Calculated properties

crystal	symmetry	method	result
Sc₄CdPb	P-6m2	PBEsol	volume of the unit cell 134.6 Å³; number of formula units Z 1
Ti10RhSb5	I422	r2SCAN	volume of the unit cell (Z = 2) 577.6 Å³
PbSiP2	R3m	rev-vdW-DF2	volume of the unit cell (hexagonal axes) 316.1 Å³; number of formula units Z 3
Cd₃HgSb₄P₄	R3m	r2SCAN	volume of the unit cell (hexagonal axes) 853.3 Å³; number of formula units Z 3